DFT results

Compound	Symmetry	Functional	Result
Ru2RhAl4	No. 166	LAK	volume of the unit cell (hexagonal axes) 316.3 Å³; number of atoms in the cell 21
CsNi2Se2	No. 65	r2SCAN	volume of the conventional unit cell 469.6 Å³; number of formula units Z 4; volume per atom 23.48 Å³
spinel In2CdS4	-	SevenNet-0 (machine-learned potential)	conventional cell volume (Z = 8) 1340 Å³
C14 NbMn2	-	PET-OMat-S (machine-learned potential)	unit cell volume 158.3 Å³; number of formula units Z 4
Lu4HfO4Se4	C2/m	PBE	cell volume (Z = 2) 485.8 Å³; volume per atom 18.69 Å³
BaCuZn3	I4mm	r2SCAN	volume of the conventional unit cell 210.0 Å³; number of formula units Z 2; volume per atom 21.00 Å³
CuCoCr2Te6	No. 141	r2SCAN+rVV10	cell volume (80 atoms) 1943 Å³
AgInTe2	No. 122	r2SCAN0	cell volume 539.8 Å³; number of atoms in the cell 16
Ba2Sr2As2Te	No. 166	r2SCAN+rVV10	unit cell volume (hexagonal axes) 802.6 Å³; number of atoms in the cell 21; volume per atom 38.22 Å³
Ta2CrFe	P4/mmm	PBEsol	cell volume (Z = 1) 56.08 Å³
Tl4(OCN)Cl3	No. 8	r2SCAN	unit-cell volume 540.4 Å³; number of atoms in the cell 20
WOsSi3	No. 107	r2SCAN	cell volume (10 atoms) 132.6 Å³
HfCd	No. 129	r2SCAN	unit cell volume 85.16 Å³; number of atoms in the cell 4
MoP2	No. 12	MACE-MPA-0 (machine-learned potential)	cell volume V (12 atoms) 177.7 Å³
Cd4Hg3S6Se	No. 160	PBEsol	unit cell volume (hexagonal axes) 1074 Å³; number of formula units Z 3
In2SnTe2S3	No. 1	r2SCAN	unit-cell volume 283.8 Å³; number of formula units Z 1